Calculated properties

crystal	space group	system	functional	result
Ti2Rh	I4/mcm	-	r2SCAN meta-GGA	magnetic moment 0.0 μB/atom
BaNI	No. 12	-	r2SCAN+rVV10	calculated density 4.72 g/cm^3; formation energy with respect to competing phases 134 meV/atom; atomization energy per atom 4.11 eV per atom; electronic DOS g(E_F) 0.22 per eV per atom
Ba3Sr2Ge3	No. 46	-	GGA-PBE	mean atomic volume 36 Å³/atom
Ba2BiScO6	No. 225	-	HSE06 hybrid DFT	calculated energy band gap 3.5 eV
ZrNb3	No. 225	-	GGA-PBE	calculated density 8.03 g/cm^3; formation energy with respect to competing phases 79 meV/atom; atomization energy per atom 6.71 eV per atom; electronic DOS g(E_F) 1.90 per eV per atom
ordered In0.5Al0.5P	No. 115	-	r2SCANh	mean atomic volume 23 Å³/atom
Ca7Fe2O9	No. 44	-	r2SCAN+U	maximum local moment m_max 3.31 Bohr magnetons; saturation magnetic polarisation J_s 0.00 T; energy gain of the FM state over the most stable alternative spin configuration -56 meV per magnetic atom
MnBi2Te4	No. 166	sheet, 2 layers	DFT-LDA	cleaving energy 0.3 J/m2
CsAlTe2	No. 119	-	HSE06 hybrid DFT	calculated energy band gap 2.0 eV
SrPt2	No. 227	-	GGA-PBEsol	mean atomic volume 20 Å³/atom
EuYbSnCl6	No. 174	-	r2SCAN+rVV10	calculated minimum direct energy gap 0.66 eV
Li2Al3O4N	No. 166	-	time-dependent r2SCAN	TDDFT principal electron energy-loss peak position 25.0 eV